Formula	Space group	System	Functional	Remark	Result
rhombohedral K2Sn(NH2)6	R-3	valence-band holes	HSE06 with spin–orbit coupling	The holes are so heavy that they may hop rather than move in bands, which the calculation assumes	highest power factor over relaxation time (300 K) 12 ×10¹⁰ W/(m K² s); highest power factor over relaxation time (600 K) 10 ×10¹⁰ W/(m K² s); highest power factor over relaxation time (900 K) 8.5 ×10¹⁰ W/(m K² s)
trigonal YAgZnF6	P-31c	valence-band holes	r2SCAN with spin–orbit coupling	The holes are so heavy that they may hop rather than move in bands, which the calculation assumes	highest power factor over relaxation time (300 K) 8.0 ×10¹⁰ W/(m K² s); highest power factor over relaxation time (600 K) 6.3 ×10¹⁰ W/(m K² s); highest power factor over relaxation time (900 K) 4.8 ×10¹⁰ W/(m K² s)
InAsSe3	Cmc21	electrons	HSE06 with spin–orbit coupling	-	highest power factor over relaxation time (with a coefficient of at least 100 microvolt per K, 300 K) 5.2 ×10¹⁰ W/(m K² s); highest power factor over relaxation time (with a coefficient of at least 100 microvolt per K, 600 K) 32 ×10¹⁰ W/(m K² s)
tetragonal Al2SeS2	I41md	electron carriers	r2SCAN with spin–orbit coupling	-	highest power factor over relaxation time (with a coefficient of at least 100 microvolt per K, 300 K) 2.5 ×10¹⁰ W/(m K² s); highest power factor over relaxation time (with a coefficient of at least 100 microvolt per K, 600 K) 6.9 ×10¹⁰ W/(m K² s); highest power factor over relaxation time (with a coefficient of at least 100 microvolt per K, 900 K) 15 ×10¹⁰ W/(m K² s)
skutterudite iridium triphosphide	Im-3	electron carriers	r2SCAN with spin–orbit coupling	The undoped crystal's own electrons and holes change the coefficient by 10 μV/K or more up to 10¹⁹ per cm³ at 600 K and up to 10²⁰ at 900 K, and the second set's often at heavier doping and lower temperature too. Those values, of which some even have their sign reversed, hang on the gap, and on giving electrons and holes the same relaxation time. r2SCAN usually makes a gap too narrow. HSE06 gives these bands a gap of 0.78 eV	highest power factor over relaxation time (300 K) 23 ×10¹⁰ W/(m K² s); highest power factor over relaxation time (600 K) 41 ×10¹⁰ W/(m K² s); highest power factor over relaxation time (900 K) 61 ×10¹⁰ W/(m K² s)
monoclinic ordered CaHf0.5Zr0.5N2	P2/m	electron carriers	HSE06 with spin–orbit coupling	-	highest power factor over relaxation time (300 K) 9.9 ×10¹⁰ W/(m K² s); highest power factor over relaxation time (600 K) 28 ×10¹⁰ W/(m K² s); highest power factor over relaxation time (900 K) 50 ×10¹⁰ W/(m K² s)
triclinic BaBiO(AsO4)	P-1	valence-band holes	r2SCAN with spin–orbit coupling	-	highest power factor over relaxation time (300 K) 8.6 ×10¹⁰ W/(m K² s); highest power factor over relaxation time (600 K) 15 ×10¹⁰ W/(m K² s); highest power factor over relaxation time (900 K) 18 ×10¹⁰ W/(m K² s)
HoMgIn	P-62m	holes	HSE06 hybrid DFT	-	highest power factor over relaxation time (300 K) 1.0 ×10¹⁰ W/(m K² s); highest power factor over relaxation time (600 K) 3.0 ×10¹⁰ W/(m K² s); highest power factor over relaxation time (900 K) 4.5 ×10¹⁰ W/(m K² s)
hexagonal LaPdSb	P63/mmc	valence-band holes	r2SCAN with spin–orbit coupling	The undoped crystal's own electrons and holes change the coefficient by 10 μV/K or more up to 10²⁰ per cm³ at 300 K, up to 10²⁰ at 600 K and up to 10²⁰ at 900 K, and the second set's often at heavier doping and lower temperature too. Those values, of which some even have their sign reversed, hang on the overlap, and on giving electrons and holes the same relaxation time	highest power factor over relaxation time (300 K) 1.9 ×10¹⁰ W/(m K² s); highest power factor over relaxation time (600 K) 5.9 ×10¹⁰ W/(m K² s); highest power factor over relaxation time (900 K) 9.9 ×10¹⁰ W/(m K² s)
orthorhombic silver fluoborate	Pnma	valence-band holes	r2SCAN with spin–orbit coupling	The holes are so heavy that they may hop rather than move in bands, which the calculation assumes	highest power factor over relaxation time (300 K) 6.5 ×10¹⁰ W/(m K² s); highest power factor over relaxation time (600 K) 5.1 ×10¹⁰ W/(m K² s); highest power factor over relaxation time (900 K) 3.9 ×10¹⁰ W/(m K² s)
P	P-3m1	holes	HSE06 with spin–orbit coupling	-	highest power factor over relaxation time (300 K) 14 ×10¹⁰ W/(m K² s); highest power factor over relaxation time (600 K) 29 ×10¹⁰ W/(m K² s); highest power factor over relaxation time (900 K) 44 ×10¹⁰ W/(m K² s)
WSiO5	C2/c	electrons	HSE06 with spin–orbit coupling	-	highest power factor over relaxation time (300 K) 17 ×10¹⁰ W/(m K² s); highest power factor over relaxation time (600 K) 36 ×10¹⁰ W/(m K² s); highest power factor over relaxation time (900 K) 54 ×10¹⁰ W/(m K² s)